First-principles data

rVV10 gives C4H4N2O3 in P-1, #2 (remark: doubtful) a mean electron effective mass of 2.44 electron masses.

r²SCAN+rVV10 predicts that C13H17NO2Se in P-1, #2 has a mean electron effective mass of 5.60 electron masses.

r²SCAN+rVV10 predicts that K3LaBi2S6 in C2/m has a distance to the next valence band of 0.11 eV.

r²SCAN+U shifted to the HSE06 gap gives Rb3Hg2NiF9 in P-3m1, #164 a refractive index at long wavelengths of 1.60, an electronic permittivity of 2.57, a refractive index at 589 nm of 1.63, a birefringence at long wavelengths of 0.002, a birefringence at 589 nm of 0.002 and a Abbe number of 35.

r²SCAN+rVV10 gives C30H34Co2N4O8 in P-1, #2 a magnetisation of 0.10 T.

r²SCAN + spin-orbit coupling predicts that Y4CoPd3 in P4/mmm, #123 has an orbital moments (spins along c, Co) of 0.055 μB and an orbital moments (spins along a, Co) of 0.059 μB.

r²SCAN+rVV10 shifted to the HSE06 gap gives C13H23ClO in P21, #4 an onset of direct absorption at 1 per μm of 6.83 eV, a calculated onset above band gap of 0.58 eV, an onset of direct absorption at 10 per μm of 8.34 eV, a direct absorption at 589 nm of 0.00 per μm and an efficiency of an ideal solar cell 0.5 μm thick by direct absorption of 0.0 %.

DFT-r2SCAN predicts that Sr2Sb2O2Se3 in C2/m, #12 has a quadrupole coupling size (Sb) of 293 MHz, a highest NQR line (Sb) of 87.7 MHz, a field gradient Vzz (O) of 8.77 ×10²¹ V/m², a field gradient's asymmetry (O) of 0.03, a quadrupole coupling size (O) of 5.43 MHz and a highest NQR line (O) of 1.63 MHz.

PBE0 predicts that Si on Hf's site next to interstitial O in monoclinic HfO2 in P21/c (remark: some electrons of Si_Hf–O_i(-4) may be the host's own; Si_Hf–O_i(-4) may not be converged; some electrons of Si_Hf(-2) may be the host's own) has a binding energy (positive if they attract) (Si_Hf(-2) + O_i(-2) → Si_Hf–O_i(-4)) of -0.03 eV.

r²SCAN+DMFT at 600 K with a fixed double counting gives CaMnSn in P4/nmm, #129 (double counting: fixed, bands: r2scan, kelvin: 600) a resistivity's change with a tenth of the assumed scattering rate of 10 %, a paramagnet's power factor at 600 K by DMFT of 0.2 μW/(cm K²) and a paramagnet's electronic thermal conductivity at 600 K by DMFT of 2.1 W/(m K).

DFT-r2SCAN gives Pd5Sn7 in I4mm, #107 a mean Bader charge (Pd) of -0.64 e and a mean Bader charge (Sn) of 0.45 e.

DFT-r2SCAN gives crystalline Re3Cu on amorphous HfO2 with 7 O/nm² between them (remark: a learned potential made the glass) a work function of the parted electrode of 6.002 eV and a unrelaxed work of separation of 1.840 J/m².

DFT-r2SCAN gives a (11-20)-oriented surface of Mn2Pd4InSb in R-3m, #166 a work function of 4.42 eV.

r²SCAN+rVV10 gives a (001)-oriented surface of La3Y2ScTe6 in C2/m, #12 (terminated by Te over Sc) a work function of 4.17 eV.

rVV10 predicts that LaHBrI in R3m, #160 (at 2 GPa) has a calculated smallest direct gap of 3.056 eV.

r²SCAN+rVV10 gives Rb2PbCeS4 in P2/m, #10 a calculated least direct gap of 0.70 eV and a calculated band gap with spin-orbit coupling of 0.50 eV.